DFT results

Q: What does r2SCAN+rVV10 give for LaAs2 (space group Cmce)?
A: The colour CIELAB (L*) is 70, the colour CIELAB (a*) is 2, the colour CIELAB (b*) is 9 and the colour CIELAB (C*) is 9.